First-principles data

Formula & Space group & System & Functional & Maximum long-time d-shell magnetic moment in the paramagnetic phase [μB] & Maximum instantaneous local moment of a d shell [μB] & m*/m_band \\
\hline
MnFe4Co4Ni & P4mm & uniaxial [110] strain of -3% & PBEsol+DMFT & 1.719 & 2.343 & 2.821 \\